{"compound": "LiPdCl4", "space_group": "P-1", "method": "r²SCAN+rVV10", "occupation n_4d per Pd atom": 8.4, "VBM-referenced center of mass of the occupied Pd 4d partial DOS [eV]": -3.21, "occupation n_3p per Cl atom": 5.4, "VBM-referenced center of mass of the occupied Cl 3p partial DOS [eV]": -2.56}
{"compound": "orthorhombic Al₆Cu₆Pu", "space_group": "#71", "method": "r²SCAN", "occupation n_6d per Pu atom": 3.3, "band center ε_6d − E_F of occupied Pu states [eV]": -2.94, "occupation n_5f per Pu atom": 5.3, "band center ε_5f − E_F of occupied Pu states [eV]": -1.01, "occupation n_3d per Cu atom": 9.7, "band center ε_3d − E_F of occupied Cu states [eV]": -3.63}
{"compound": "SrMg4In15", "space_group": "P4/mmm", "method": "r²SCAN", "occupation n_5s per In atom": 1.3, "band center ε_5s − E_F of occupied In states [eV]": -4.96, "occupation n_5p per In atom": 2.1, "band center ε_5p − E_F of occupied In states [eV]": -3.26}
{"compound": "rhombohedral BiCo₃MgO₈", "space_group": "#166", "method": "r²SCAN+U", "occupation n_6s per Bi atom": 1.3, "VBM-referenced center of mass of the occupied Bi 6s partial DOS [eV]": -9.67, "occupation n_6p per Bi atom": 1.0, "VBM-referenced center of mass of the occupied Bi 6p partial DOS [eV]": -5.67, "occupation n_3d per Co atom": 7.2, "VBM-referenced center of mass of the occupied Co 3d partial DOS [eV]": -2.39}